* ZnCu2SiSe2S2 (C2): r2SCAN with HSE06 band edges p-type Fermi-level pinning energy relative to the valence band maximum 0.17 eV, depth of the n-type pinning level below E_C 1.27 eV
* 2H-MoTe2 (P63/mmc): r2SCAN+rVV10 with HSE06 band edges p-type Fermi-level pinning energy relative to the valence band maximum -1.19 eV, depth of the n-type pinning level below E_C -0.85 eV